Simulation summary

cubic ordered In₀.₁₂₅Ga₀.₈₇₅Sb (F-43m) by r2SCAN + SOC (remark: The undoped crystal's own electrons and holes change the coefficient by 10 μV/K or more up to 10¹⁸ per cm³ at 300 K, up to 10¹⁹ at 600 K and up to 10¹⁹ at 900 K, and the second set's often at heavier doping and lower temperature too. Those values, of which some even have their sign reversed, hang on the gap, and on giving electrons and holes the same relaxation time. r2SCAN usually makes a gap too narrow. HSE06 gives these bands a gap of 0.42 eV) -> 300 K thermoelectric power (TEP) without doping -94 μV/K, 600 K thermoelectric power (TEP) without doping -82 μV/K, 900 K thermoelectric power (TEP) without doping -110 μV/K
rhombohedral LaWN₃ by r2SCAN + SOC (remark: The undoped crystal's own electrons and holes change the coefficient by 10 μV/K or more up to 10¹⁸ per cm³ at 900 K, and the second set's often at heavier doping and lower temperature too. Those values hang on the gap, and on giving electrons and holes the same relaxation time. r2SCAN usually makes a gap too narrow. HSE06 gives these bands a gap of 1.91 eV) -> intrinsic a-axis thermopower at 900 K -162 μV/K, thermopower S (undoped, c direction, 900 K) -217 μV/K
monoclinic Zn₂Si₂AsP₃ (C2) by HSE06 + SOC -> Seebeck coefficient along the most conductive principal axis at 900 K without doping -33 μV/K, Seebeck coefficient α without doping (second most conductive axis, T = 900 K) -296 μV/K, undoped Seebeck coefficient along the third-best conducting direction at 900 K -75 μV/K
AgCdInSe3 (Cm) by HSE06 + SOC -> 600 K thermoelectric power (TEP) without doping -387 μV/K, 900 K thermoelectric power (TEP) without doping -262 μV/K
orthorhombic BaGa₂Te₄ (Cccm) by HSE06 + SOC -> intrinsic a-axis thermopower at 600 K -253 μV/K, intrinsic a-axis thermopower at 900 K -193 μV/K, undoped b-axis Seebeck coefficient at 600 K -475 μV/K, undoped b-axis Seebeck coefficient at 900 K -327 μV/K, thermopower S (undoped, c direction, 600 K) -528 μV/K, thermopower S (undoped, c direction, 900 K) -372 μV/K
rhombohedral Sc₂Se₃ (R-3) by r2SCAN + SOC (remark: The undoped crystal's own electrons and holes change the coefficient by 10 μV/K or more up to 10¹⁸ per cm³ at 900 K, and the second set's often at heavier doping and lower temperature too. Those values hang on the gap, and on giving electrons and holes the same relaxation time. r2SCAN usually makes a gap too narrow. HSE06 gives these bands a gap of 1.68 eV) -> 600 K thermoelectric power (TEP) without doping 436 μV/K, 900 K thermoelectric power (TEP) without doping 310 μV/K
BaLaAgTe2Se (Cmcm) by HSE06 + SOC -> 900 K thermoelectric power (TEP) without doping -83 μV/K
triclinic ordered Ag₂Te₀.₇₅Se₀.₂₅ (P1) by HSE06 + SOC -> 300 K thermoelectric power (TEP) without doping -523 μV/K, 600 K thermoelectric power (TEP) without doping -274 μV/K, 900 K thermoelectric power (TEP) without doping -199 μV/K
tetragonal Y₂Ti₂O₅Se₂ (I4/mmm) by r2SCAN + SOC (remark: The undoped crystal's own electrons and holes change the coefficient by 10 μV/K or more up to 10¹⁹ per cm³ at 600 K and up to 10²⁰ at 900 K, and the second set's often at heavier doping and lower temperature too. Those values, of which some even have their sign reversed, hang on the gap, and on giving electrons and holes the same relaxation time. r2SCAN usually makes a gap too narrow. HSE06 gives these bands a gap of 1.13 eV) -> intrinsic a-axis thermopower at 300 K 90 μV/K, intrinsic a-axis thermopower at 600 K -41 μV/K, intrinsic a-axis thermopower at 900 K -82 μV/K, thermopower S (undoped, c direction, 300 K) 1334 μV/K, thermopower S (undoped, c direction, 600 K) 742 μV/K, thermopower S (undoped, c direction, 900 K) 527 μV/K
D022 TaAl₃ by HSE06 + SOC -> intrinsic a-axis thermopower at 300 K -5 μV/K, intrinsic a-axis thermopower at 600 K 6 μV/K, intrinsic a-axis thermopower at 900 K 13 μV/K, thermopower S (undoped, c direction, 300 K) -53 μV/K, thermopower S (undoped, c direction, 600 K) -41 μV/K, thermopower S (undoped, c direction, 900 K) -32 μV/K
BiSiTe3 (R-3) by HSE06 + SOC -> intrinsic a-axis thermopower at 300 K -464 μV/K, intrinsic a-axis thermopower at 600 K -268 μV/K, intrinsic a-axis thermopower at 900 K -166 μV/K, thermopower S (undoped, c direction, 300 K) 395 μV/K, thermopower S (undoped, c direction, 600 K) 345 μV/K, thermopower S (undoped, c direction, 900 K) 314 μV/K
Cd2Ge2AsP3 (C2) by HSE06 + SOC -> 900 K thermoelectric power (TEP) without doping -454 μV/K
orthorhombic RbAuTe (Pmma) by HSE06 + SOC -> 900 K thermoelectric power (TEP) without doping -220 μV/K
tetragonal KCuO (I4/mmm) by r2SCAN + SOC (remark: The undoped crystal's own electrons and holes change the coefficient by 10 μV/K or more up to 10¹⁸ per cm³ at 900 K, and the second set's often at heavier doping and lower temperature too. Those values hang on the gap, and on giving electrons and holes the same relaxation time. r2SCAN usually makes a gap too narrow; The holes are so heavy that they may hop rather than move in bands, which the calculation assumes) -> intrinsic a-axis thermopower at 900 K -963 μV/K, thermopower S (undoped, c direction, 900 K) -288 μV/K
Ca2AgSi3 (Fmmm) by HSE06 + SOC -> thermopower S (undoped, c direction, 300 K) -11 μV/K, thermopower S (undoped, c direction, 600 K) -20 μV/K, thermopower S (undoped, c direction, 900 K) -28 μV/K
Sb2Se3 (R-3c) by HSE06 + SOC -> intrinsic a-axis thermopower at 300 K 4 μV/K, intrinsic a-axis thermopower at 600 K 17 μV/K, intrinsic a-axis thermopower at 900 K 23 μV/K, thermopower S (undoped, c direction, 300 K) -193 μV/K, thermopower S (undoped, c direction, 600 K) -164 μV/K, thermopower S (undoped, c direction, 900 K) -141 μV/K
trigonal Sn₂TeS₆ (P-31m) by r2SCAN + SOC (remark: The undoped crystal's own electrons and holes change the coefficient by 10 μV/K or more up to 10¹⁸ per cm³ at 900 K, and the second set's often at heavier doping and lower temperature too. Those values hang on the gap, and on giving electrons and holes the same relaxation time. r2SCAN usually makes a gap too narrow. HSE06 gives these bands a gap of 1.36 eV) -> intrinsic a-axis thermopower at 600 K -393 μV/K, intrinsic a-axis thermopower at 900 K -277 μV/K, thermopower S (undoped, c direction, 600 K) 194 μV/K, thermopower S (undoped, c direction, 900 K) 189 μV/K
orthorhombic BaAu₂P₄ (Fddd) by r2SCAN + SOC (remark: The undoped crystal's own electrons and holes change the coefficient by 10 μV/K or more up to 10¹⁸ per cm³ at 600 K and up to 10¹⁹ at 900 K, and the second set's often at heavier doping and lower temperature too. Those values hang on the gap, and on giving electrons and holes the same relaxation time. r2SCAN usually makes a gap too narrow. HSE06 gives these bands a gap of 0.74 eV) -> 300 K thermoelectric power (TEP) without doping 336 μV/K, 600 K thermoelectric power (TEP) without doping 197 μV/K, 900 K thermoelectric power (TEP) without doping 152 μV/K
monoclinic Pb₂PdCl₆ (P2₁/c) by r2SCAN + SOC (remark: The undoped crystal's own electrons and holes change the coefficient by 10 μV/K or more up to 10¹⁸ per cm³ at 900 K, and the second set's often at heavier doping and lower temperature too. Those values hang on the gap, and on giving electrons and holes the same relaxation time. r2SCAN usually makes a gap too narrow. HSE06 gives these bands a gap of 2.83 eV) -> Seebeck coefficient along the most conductive principal axis at 900 K without doping 331 μV/K, Seebeck coefficient α without doping (second most conductive axis, T = 900 K) 232 μV/K
monoclinic AgO by r2SCAN + SOC (remark: The undoped crystal's own electrons and holes change the coefficient by 10 μV/K or more up to 10¹⁹ per cm³ at 300 K, up to 10²⁰ at 600 K and up to 10²¹ at 900 K, and the second set's often at heavier doping and lower temperature too. Those values, of which some even have their sign reversed, hang on the gap, and on giving electrons and holes the same relaxation time. r2SCAN usually makes a gap too narrow. HSE06 gives these bands a gap of 0.84 eV) -> undoped Seebeck coefficient along the third-best conducting direction at 300 K 129 μV/K, undoped Seebeck coefficient along the third-best conducting direction at 600 K 117 μV/K, undoped Seebeck coefficient along the third-best conducting direction at 900 K 93 μV/K
orthorhombic Th₂B₂C₃ (Pnnm) by HSE06 + SOC -> 300 K thermoelectric power (TEP) without doping -13 μV/K, 600 K thermoelectric power (TEP) without doping -21 μV/K, 900 K thermoelectric power (TEP) without doping -27 μV/K
monoclinic Sc₃AsTe₃ (P2₁/m) by r2SCAN + SOC (remark: The undoped crystal's own electrons and holes change the coefficient by 10 μV/K or more up to 10²⁰ per cm³ at 300 K, up to 10²¹ at 600 K and up to 10²¹ at 900 K, and the second set's often at heavier doping and lower temperature too. Those values, of which some even have their sign reversed, hang on the overlap, and on giving electrons and holes the same relaxation time. r2SCAN can close a real gap) -> 300 K thermoelectric power (TEP) without doping -7 μV/K, 600 K thermoelectric power (TEP) without doping -16 μV/K, 900 K thermoelectric power (TEP) without doping -22 μV/K
MgZrPt2Sb2 (I-42d) by HSE06 + SOC -> 300 K thermoelectric power (TEP) without doping -35 μV/K, 600 K thermoelectric power (TEP) without doping 43 μV/K, 900 K thermoelectric power (TEP) without doping 97 μV/K
rhombohedral NaNdSe₂ (R-3m) by r2SCAN + SOC -> intrinsic a-axis thermopower at 900 K -571 μV/K, thermopower S (undoped, c direction, 900 K) -328 μV/K